Compound & Symmetry & Theory & Remark & Total spin moment per formula unit [μB] \\
\hline
BaGaSi & P-6m2 & r2SCAN+rVV10 & - & 0.00 \\
Mn4GaSe4S4 & F-43m & r2SCAN+rVV10 & the magnetic order is undecided & 0.00 \\